Computed values

[r2SCAN] B3CrMn (Cmcm, orthorhombic): energy above hull = 0.0 meV/atom, cohesive energy = 5.46 eV/atom, states at Fermi level = 0.34 per eV per atom, unenhanced Sommerfeld coefficient = 4.05 mJ/(mol K²), density = 5.78 g/cm³
[r2SCAN] Sc3Pd4In2 (P-3m1): energy above hull = 61 meV/atom, cohesive energy = 4.51 eV/atom, states at Fermi level = 0.61 per eV per atom, unenhanced Sommerfeld coefficient = 12.87 mJ/(mol K²), density = 8.09 g/cm³
[r2SCAN] Cu6YZr2 (P6/mmm, hexagonal): energy above hull = 66 meV/atom, cohesive energy = 4.46 eV/atom, states at Fermi level = 0.66 per eV per atom, unenhanced Sommerfeld coefficient = 13.95 mJ/(mol K²), density = 7.53 g/cm³
[r2SCAN] HfZr (Pmma): energy above hull = 32 meV/atom, cohesive energy = 6.02 eV/atom, states at Fermi level = 0.66 per eV per atom, unenhanced Sommerfeld coefficient = 3.12 mJ/(mol K²), density = 9.77 g/cm³, formation energy with spin-orbit coupling = 0.007 eV/atom